PuCoC₂ [No. 38], +2.25% equibiaxial strain in (001)
functional: CHGNet 0.3.0 (machine-learned potential)
E_strain: 6.495 meV per atom
mean biaxial stress (tension positive): 3.426 GPa